DFT results

- NaIn2LaP2 in P-3m1: DFT-r2SCAN theoretical density 5.427 g/cm^3, mean distance to the closest neighbouring atom 2.962 angstrom, unit-cell edge length a 4.877 angstrom, unit-cell edge length c 6.736 angstrom, mean In-site bond distance (CN = 7) 2.950 angstrom
- hexagonal Ti-Mn compound TiMn2 in P63/mmc: DFT-r2SCAN theoretical density 6.15 g/cm^3, cohesive energy (E_coh) 3.85 eV atom⁻¹, DOS at E_F 0.56 per eV per atom
- cubic Nb-W-Co compound NbWCo2 in Fm-3m: DFT-r2SCAN theoretical density 11.68 g/cm^3, energy relative to competing phases 130 meV/atom, cohesive energy (E_coh) 5.90 eV atom⁻¹, DOS at E_F 0.75 per eV per atom
- non-crystalline Y–Hf–O–N (21.8 at.% Y, 17.9 at.% Hf, 44 at.% O and 16.3 at.% N): r2SCAN+rVV10 (remark: a learned potential made the glass) mass per unit volume 7.17 g/cm^3
- monoclinic barium titanium oxide (Ba2Ti6O13) in C2/m: r2SCAN+U theoretical density 4.74 g/cm^3
- amorphous Ge34Se51Te15: r2SCAN+rVV10 (remark: a learned potential made the glass) density (d) 4.553 g/cm^3, E-modulus 18.985 GPa, average coordination number 2.683, average bond length 2.449 angstrom, formation energy -0.138 eV atom⁻¹
- rhombohedral lithium ruthenium oxide (LiRuO3) in R3c: DFT-r2SCAN theoretical density 5.29 g/cm^3, cohesive energy (E_coh) 4.70 eV atom⁻¹
- tetragonal CaBeBCN in P4/mbm: DFT-r2SCAN theoretical density 2.72 g/cm^3, energy relative to competing phases 14 meV/atom
- non-crystalline Hf–Al–O (24.9 at.% Hf, 10.2 at.% Al and 65 at.% O): r2SCAN+rVV10 (remark: a learned potential made the glass) mass per unit volume 8.08 g/cm^3
- tetragonal LiUO2(PO4)·4H2O in P4/n: r2SCAN+rVV10 theoretical density 3.47 g/cm^3, energy relative to competing phases -18 meV/atom, cohesive energy (E_coh) 4.64 eV atom⁻¹
- tetragonal lanthanum titanium aluminum carbide (LaTi2AlC) in P4/mmm: DFT-r2SCAN theoretical density 4.783 g/cm^3, mean distance to the closest neighbouring atom 2.420 angstrom, average nearest-neighbor distance around Ti (CN = 2) 2.171 angstrom, average nearest-neighbor distance around La (CN = 2) 2.520 angstrom
- stannite-type Cu2CoGeS4: DFT-r2SCAN theoretical density 4.43 g/cm^3, energy relative to competing phases -6 meV/atom, cohesive energy (E_coh) 3.98 eV atom⁻¹ [lab value: density 4.37 g/cm³ (tetragonal, X-ray density)]
- trigonal Rb2TeO3 in P321: DFT-r2SCAN theoretical density 4.174 g/cm^3, mean distance to the closest neighbouring atom 2.214 angstrom, unit-cell edge length a 6.515 angstrom, unit-cell edge length c 7.501 angstrom, mean Rb-site bond distance (CN = 6) 2.982 angstrom
- monoclinic Gd6GeTe3Se2 in C2/m: DFT-PBEsol (remark: not the ground state) theoretical density 8.072 g/cm^3, mean distance to the closest neighbouring atom 2.920 angstrom, unit-cell edge length a 7.261 angstrom, b-axis lattice constant 12.57 angstrom, unit-cell edge length c 7.421 angstrom, angle between the a and c axes of the conventional cell 109.0 degrees
- rhombohedral silver zirconium telluride (Ag8ZrTe6) in R-3: r2SCAN+rVV10 theoretical density 7.77 g/cm^3, energy relative to competing phases 21 meV/atom, cohesive energy (E_coh) 3.35 eV atom⁻¹
- non-crystalline Si–B–Al–O (21.4 at.% Si, 9.3 at.% B, 5 at.% Al and 64.3 at.% O): r2SCAN+rVV10 (remark: a learned potential made the glass) mass per unit volume 2.17 g/cm^3